We ran DFT (r2SCAN) on rhombohedral InTi2C [R-3m, No. 166] and found that its cell volume V (hexagonal axes, Z = 3) is 180.8 Å³. When rhombohedral Ni3Al2Te2 [R-3m, No. 166] is calculated with DFT (PBEsol), the cell volume V (hexagonal axes) is 352.6 Å³, the number of atoms in the cell is 21 and the volume per atom is 16.79 Å³. We ran DFT (r2SCAN) on orthorhombic LaIn2 [Imma, No. 74] and found that its cell volume V is 341.5 Å³ and its number of formula units Z is 4. When cubic V2WRe [Fm-3m, No. 225] is calculated with DFT (PBEsol), the cell volume V (16 atoms) is 221.3 Å³ and the volume per atom is 13.83 Å³. We ran DFT (r2SCAN) on Fe2InGe [Fm-3m] (remark: not the ground state; doubtful) and found that its cell volume V is 234.2 Å³ and its number of formula units Z is 4. We ran r2SCAN+rVV10 on rhombohedral Sr6Mg2As2Te5 [R-3m, No. 166] and found that its cell volume V (hexagonal axes, 45 atoms) is 1475 Å³. We ran DFT (r2SCAN) on tetragonal Ba5Sc2Hf2O11F2 [I4/mmm, No. 139] and found that its cell volume V is 674.1 Å³ and its number of formula units Z is 2. When rhombohedral dilithium tungstate [R-3, No. 148] is calculated with DFT (r2SCAN), the cell volume V (hexagonal axes, Z = 18) is 1711 Å³. We ran rVV10 on C6H4F8N2O6 [P-1] and found that its cell volume V (26 atoms) is 271.9 Å³. We ran DFT (PBEsol) on antifluorite dipotassium monosulfide and found that its cell volume V (12 atoms) is 390.5 Å³. We ran optB88-vdW on monoclinic AsTeCl [C2/m, No. 12] and found that its cell volume V is 341.1 Å³ and its number of formula units Z is 4. We ran SevenNet-0 (machine-learned potential) on In3AlP2As2 [Cm] and found that its cell volume V is 842.5 Å³ and its number of formula units Z is 4.